Calculated properties

When Ca₅Ba (Cm, no. 8) is calculated with r²SCAN, the magnetization M is 0.01 μ_B/atom.
When Bi₅Gd₉O₅ (P4/n, no. 85) is calculated with r²SCAN, the elastic constant C11 is 156 GPa, the elastic constant C12 is 45.4 GPa, the elastic constant C13 is 28.3 GPa, the elastic constant C33 is 157 GPa, the elastic constant C44 is 25.3 GPa and the elastic constant C66 is 37.9 GPa.